{"compound": "Zn₃Nb₂Ti₃", "space_group": "Immm, orthorhombic", "method": "DFT (r2SCAN)", "highest spin moment in any atom-centred sphere [μ_B]": 0.84}
{"compound": "RhCd₂Na₃O₆", "space_group": "C2/m, monoclinic", "method": "DFT (r2SCAN)", "highest spin moment in any atom-centred sphere [μ_B]": 0.91}
{"compound": "VMn₂S₆", "space_group": "C2/m, monoclinic", "method": "r2SCAN+rVV10", "highest spin moment in any atom-centred sphere [μ_B]": 2.80}
{"compound": "AuCo₂Y₆", "space_group": "Immm, orthorhombic", "method": "DFT (r2SCAN)", "highest spin moment in any atom-centred sphere [μ_B]": 1.09}
{"compound": "Fe₄Cu₃LuO₁₂", "space_group": "Im3̄, cubic", "method": "r2SCAN+U", "highest spin moment in any atom-centred sphere [μ_B]": 3.89}
{"compound": "Ag2NiCr2S6", "space_group": "C2/m", "method": "DFT (r2SCAN)", "highest spin moment in any atom-centred sphere [μ_B]": 2.61}
{"compound": "AlCo₂B₂", "space_group": "P4/mbm, tetragonal", "method": "DFT (r2SCAN)", "highest spin moment in any atom-centred sphere [μ_B]": 0.63, "energy of the lowest competing magnetic order relative to the lowest altermagnetic order [meV per magnetic atom]": -0.4}
{"compound": "Mn₄NbTi₅", "space_group": "P4/mmm, tetragonal", "method": "DFT (r2SCAN)", "highest spin moment in any atom-centred sphere [μ_B]": 2.20}
{"compound": "MnCaP₂O₇", "space_group": "P2₁/c, monoclinic", "method": "r2SCAN+U", "highest spin moment in any atom-centred sphere [μ_B]": 4.29, "splitting between spin-up and spin-down bands averaged over the top 1 eV of filled states [eV]": 0.004, "mean spin splitting ⟨ΔEs⟩ of the empty bands (lowest 1 eV) [eV]": 0.007, "energy of the lowest competing magnetic order relative to the lowest altermagnetic order [meV per magnetic atom]": -0.1}
{"compound": "CrSe2", "space_group": "P63/mmc", "method": "r2SCAN+rVV10", "highest spin moment in any atom-centred sphere [μ_B]": 2.17}
{"compound": "IrTiBaO₆", "space_group": "P312, trigonal", "method": "DFT (r2SCAN)", "highest spin moment in any atom-centred sphere [μ_B]": 1.15}
{"compound": "LiMn(PO4)F", "space_group": "P-1", "method": "r2SCAN+U", "highest spin moment in any atom-centred sphere [μ_B]": 3.39}
{"compound": "CrBiSe₂", "space_group": "R3̄m, rhombohedral", "method": "r2SCAN+rVV10", "highest spin moment in any atom-centred sphere [μ_B]": 2.85}
{"compound": "NpTlLiS₃", "space_group": "Cmcm, orthorhombic", "method": "DFT (r2SCAN)", "highest spin moment in any atom-centred sphere [μ_B]": 2.94, "energy of the lowest competing magnetic order relative to the lowest altermagnetic order [meV per magnetic atom]": -1.3}
{"compound": "CrTa₂Ti", "space_group": "P4/mmm, tetragonal", "method": "DFT (r2SCAN)", "highest spin moment in any atom-centred sphere [μ_B]": 0.63}
{"compound": "Mg2MnTaO6", "space_group": "P21/m", "method": "r2SCAN+U", "highest spin moment in any atom-centred sphere [μ_B]": 3.36, "energy of the lowest competing magnetic order relative to the lowest altermagnetic order [meV per magnetic atom]": -21}